DFT results

* Ir3Ti2Sc (space group P4/mmm): r²SCAN (ρλ)_max (worst transport axis) 17.2 ×10⁻¹⁶ Ω m²